Simulation summary

Compound; Symmetry; System; Method; Result
tetragonal Ag1 Cl1 Sr1 Te1; No. 129; -; PBEsol; "lowest zone-center optical phonon frequency (negative if imaginary) 23.58 1/cm; average ε∞ 7.075; long-wavelength index of refraction (isotropic average) 2.660"
tetragonal Ga2 La1; No. 141; -; BEEF-vdW; lowest zone-center optical phonon frequency (negative if imaginary) -54.34 1/cm
tetragonal Co1 Nb1 Pt2; No. 123; -; HSE06; lowest zone-center optical phonon frequency (negative if imaginary) 71.78 1/cm
Ra3BaO4; Cmmm; -; HISS+SOC; lowest zone-center optical phonon frequency (negative if imaginary) 46.21 1/cm
orthorhombic Mn1 Ti3; No. 71; -; HSE06; lowest zone-center optical phonon frequency (negative if imaginary) 84.72 1/cm
monoclinic Cd1 Pb1 Sn2 Te4; No. 10; same cell size and shape as MgPbSn₂Te₄; PET-OMAD-S (machine-learned potential); lowest zone-center optical phonon frequency (negative if imaginary) 23.09 1/cm
monoclinic W1 Zr5; No. 12; same cell size and shape as Ta₅W; PBEsol; lowest zone-center optical phonon frequency (negative if imaginary) 51.54 1/cm
cubic Rh1 Ru1 Ta2; No. 225; -; LDA; lowest zone-center optical phonon frequency (negative if imaginary) -52.54 1/cm